Computed values

| crystal | symmetry | theory | result |
|---|---|---|---|
| Zn22Ni3 | C2/m | DFT-r2SCAN | product of resistivity and electron mean free path along the least favourable axis 17.4 ×10⁻¹⁶ Ω m² |
| Pd4MgLaSb2 | R-3m | DFT-r2SCAN | product of resistivity and electron mean free path along the least favourable axis 53.7 ×10⁻¹⁶ Ω m² |
| LaPdAu2Zn2 | Cmmm | DFT-r2SCAN | product of resistivity and electron mean free path along the least favourable axis 15.3 ×10⁻¹⁶ Ω m² |
| Bi2Rh3La | P21/m | DFT-r2SCAN | product of resistivity and electron mean free path along the least favourable axis 38.9 ×10⁻¹⁶ Ω m² |
| RuY6Te2 | P-62m | r2SCAN+rVV10 | product of resistivity and electron mean free path along the least favourable axis 40.7 ×10⁻¹⁶ Ω m² |
| La4PSe3 | I4/mmm | r2SCAN+rVV10 | product of resistivity and electron mean free path along the least favourable axis 21.1 ×10⁻¹⁶ Ω m² |
| InCuMg2 | Amm2 | DFT-r2SCAN | product of resistivity and electron mean free path along the least favourable axis 15.6 ×10⁻¹⁶ Ω m² |
| Os2AcTl3O9 | P-3m1 | DFT-r2SCAN | product of resistivity and electron mean free path along the least favourable axis 82.8 ×10⁻¹⁶ Ω m² |
| Ti5Sn3Se | P63/mcm | DFT-r2SCAN | product of resistivity and electron mean free path along the least favourable axis 34.0 ×10⁻¹⁶ Ω m² |
| CuRhIrS4 | Imma | DFT-r2SCAN | product of resistivity and electron mean free path along the least favourable axis 31.3 ×10⁻¹⁶ Ω m² |
| Sn4Pd3TiLa2 | P-4m2 | DFT-r2SCAN | product of resistivity and electron mean free path along the least favourable axis 79.4 ×10⁻¹⁶ Ω m² |
| GaBa3As | C2/m | r2SCAN+rVV10 | product of resistivity and electron mean free path along the least favourable axis 334 ×10⁻¹⁶ Ω m²; spin polarization of the current 71 % |